Calculated properties

With r2SCAN, we obtain for ScRhCoSi2 (I-4m2) a unit cell volume (Z = 2) of 144.7 Å³.
Calculations on Zn$_{3}$Mg$_{2}$Te$_{5}$ (I-4m2, No. 119) with PBEsol yield a unit cell volume of 600.4 Å³ and a number of formula units Z of 2.